Rb2TbScTe4 [P2/m], Rb vacancy, site 1a at 0 0 0
functional: r²SCAN+rVV10 with HSE06 band edges
remark: further charges may be stable; 4f levels left out
(0/-1) charge transition level above the VBM: 0.08 eV
(0/-1) charge transition level below the CBM: 1.64 eV

CuHg$_2$BS$_4$ [I$\bar{4}$], point defect Li$_{Hg}$, on the 2c site with fractional coordinates (0, 0.5, 0.25)
functional: HSE06
(0/-1) charge transition level above the VBM: 0.03 eV
(0/-1) charge transition level below the CBM: 1.23 eV